Simulation summary

With r2SCAN meta-GGA, we obtain for ordered Ni$_{3}$Ge$_{0.5}$Si$_{0.5}$ [P4/mmm, no. 123] a conventional cell volume of 85.68 Å³, a number of atoms in the cell of 8 and a volume per atom of 10.71 Å³.